First-principles data

## Ba2PrUO6 (I4/m)
HSE results
remark: 4f levels left out
calculated minimum direct band gap: 3.89 eV

## amorphous Ge7Se68S25
r²SCAN+rVV10 results
remark: a learned potential made the glass; this method failed its lab check; its conductivities tend to be low
κ at room temperature in the Allen-Feldman model: 0.127 W/m-K
α(300 K): 0.0992 mm²/s

## LaPtNiSn (R3m)
PET-OMat-S (machine-learned potential) results
elastic constant C44: 24.29 GPa
Poisson's ratio from the Hill-averaged bulk and shear moduli: 0.343
polycrystalline longitudinal elastic wave velocity v_l: 3.561 km s⁻¹
isotropic aggregate V_S: 1.742 km s⁻¹
Debye temperature from elastic constants: 208.9 K

## Ca2PF (Pmmn), absolute temperature 600 K
r²SCAN results
κ_L: 3.2 W/m-K
monoisotopic lattice thermal conductivity: 3.2 W/m-K
lattice thermal conductivity of a polycrystal with 100 nm grains: 2.7 W/m-K
lattice thermal diffusivity α_L: 1.7 mm²/s
heat capacity at constant volume (C_v): 1.91 MJ/(m³ K)
heat-capacity-weighted anharmonic linewidth-to-frequency ratio in percent: 4.2

## MgNiSi2O6 (C2/c)
r²SCAN+U results
elastic stiffness constant C11: 255 GPa
elastic stiffness constant C12: 80.5 GPa
elastic stiffness constant C13: 70.5 GPa
elastic stiffness constant C22: 219 GPa
elastic stiffness constant C23: 99.8 GPa
elastic stiffness constant C33: 315 GPa

## ordered RuI1.5Br1.5 (Pm)
r²SCAN+rVV10 results
nearest-neighbour bond length d(Ru–Br): 2.47 Å
nearest-neighbour bond length d(Ru–I): 2.65 Å

## orthorhombic ε-gallium oxide, electrons in the conduction band
r²SCAN + SOC results
max. power factor/τ (T = 300 K): 2.1 ×10¹⁰ W/(m K² s)
max. power factor/τ (T = 600 K): 5.8 ×10¹⁰ W/(m K² s)
max. power factor/τ (T = 900 K): 10 ×10¹⁰ W/(m K² s)

## Ca0.25Ba0.75WO4 (I41/a), random substitutional alloy
r²SCAN results
mixing enthalpy ΔH_mix: 17.7 meV atom⁻¹
solid-solution interaction parameter W: 0.566 eV per shared site
theoretical density: 6.30 g/cm^3
relative volume of mixing ΔV_mix/V_Vegard: 0.3 %

## Ti3MnPt12 (Im-3m), with the lattice vectors of MnCr3Pt12
GGA-PBEsol results
D(E) averaged from about 0.4 eV below to about 0.4 eV above E_F: 0.484 states/eV per atom
spin polarisation in the vicinity of the Fermi level: 13.19 %
G_Hill: 128.7 GPa
Hill Young's modulus E_H: 336.4 GPa
elastic constant C11: 411.0 GPa
elastic constant C12: 231.4 GPa

## Rh2Bi5 (C2/c)
r²SCAN+rVV10 results
resistivity × MFP, worst axis: 28.5 ×10⁻¹⁶ Ω m²

## ZrNb2Ga4 (I4/mmm)
r²SCAN results
G-modulus: 86.2 GPa
Young's modulus of elasticity: 216 GPa
Poisson's ratio (μ): 0.25
theoretical density: 7.73 g/cm^3
bulk modulus of elasticity: 144 GPa
universal anisotropy index A^U: 0.37

## Ta5VPt2 (P-4m2)
r²SCAN results
G-modulus: 115 GPa
Young's modulus of elasticity: 296 GPa
Poisson's ratio (μ): 0.29
theoretical density: 16.7 g/cm^3
bulk modulus of elasticity: 234 GPa
universal anisotropy index A^U: 0.53

## TiFe2 (I4/mmm)
r²SCAN results
theoretical density: 6.71 g/cm^3
formation energy ΔE_cp relative to the most competing phases: 101 meV atom⁻¹
E_coh per atom: 4.79 eV per atom
density of states at the Fermi level: 0.82 per eV per atom

## Rb2InH5 (P4/mmm), on the lattice of K2InH5
PET-OMAD-S (machine-learned potential) results
elastic constant C44: 19.41 GPa
Poisson's ratio from the Hill-averaged bulk and shear moduli: 0.240
polycrystalline longitudinal elastic wave velocity v_l: 3.467 km s⁻¹
isotropic aggregate V_S: 2.028 km s⁻¹
Debye temperature from elastic constants: 259.5 K

## Co3Ir2 (C2/m)
r²SCAN results
formation energy per atom: 0.07 eV per atom

## InNbMoO7 (P21/m)
r²SCAN+rVV10 results
net spin moment: 0.00 μB per atom